DFT results

Task: estimate the r²SCAN+rVV10 result for ZrMoSe4 (C2/m).
Answer: mean distance from the Mo site to its 6 nearest neighbours 2.599 Å